DFT results

Formula  Symmetry  lab value  Functional  Result
CdMnPa2O8  C2  -  r2SCAN  ΔE_hull 106 meV/atom; cohesive energy per atom 6.21 eV/atom; ρ_calc 8.46 g cm⁻³; formation energy per atom including spin-orbit coupling -2.910 eV/atom
Na3LiHf2O6  C2/m  -  r2SCAN  ΔE_hull 4 meV/atom; cohesive energy per atom 5.77 eV/atom; ρ_calc 6.24 g cm⁻³; formation energy per atom including spin-orbit coupling -2.882 eV/atom
cadmium metagermanate perovskite  -  CdGeO3 (diopside type, C2/c): density = 5.7 g/cm³ (direct density measurement)  r2SCAN  ΔE_hull 82 meV/atom; cohesive energy per atom 4.26 eV/atom; ρ_calc 7.54 g cm⁻³
C17H19ClN2Ti  P-1  -  r²SCAN+rVV10  ΔE_hull 161 meV/atom; cohesive energy per atom 4.95 eV/atom; ρ_calc 1.46 g cm⁻³
Tl3TaSe3S  R3m  -  r²SCAN+rVV10  ΔE_hull 0.0 meV/atom; cohesive energy per atom 4.03 eV/atom; ρ_calc 7.38 g cm⁻³; formation energy per atom including spin-orbit coupling -0.651 eV/atom
Ba4MnGa2S6F4  Cmce  -  r2SCAN  ΔE_hull 0.0 meV/atom; cohesive energy per atom 4.76 eV/atom; ρ_calc 4.53 g cm⁻³
rhombohedral Ca3SiO5  R3m  density = 3.224 g/cm³ (hexagonal)  r2SCAN  ΔE_hull 64 meV/atom; cohesive energy per atom 6.03 eV/atom; ρ_calc 3.05 g cm⁻³
Ca2GdOsO6  C2/m  -  r2SCAN  ΔE_hull 47 meV/atom; cohesive energy per atom 6.00 eV/atom; ρ_calc 6.55 g cm⁻³; formation energy per atom including spin-orbit coupling -2.670 eV/atom
AlAsS3  C2/m  -  r²SCAN+rVV10  ΔE_hull 50 meV/atom; cohesive energy per atom 3.87 eV/atom; ρ_calc 3.03 g cm⁻³
K2NaLaBr6  P21/c  -  r²SCAN+rVV10  ΔE_hull 43 meV/atom; cohesive energy per atom 3.67 eV/atom; ρ_calc 3.56 g cm⁻³
AcAgS2  P21/c  -  r2SCAN  ΔE_hull 0.0 meV/atom; cohesive energy per atom 4.75 eV/atom; ρ_calc 6.76 g cm⁻³; formation energy per atom including spin-orbit coupling -1.672 eV/atom
CsRbSnTe3  P-1  -  r²SCAN+rVV10  ΔE_hull 14 meV/atom; cohesive energy per atom 2.95 eV/atom; ρ_calc 4.45 g cm⁻³; formation energy per atom including spin-orbit coupling -0.850 eV/atom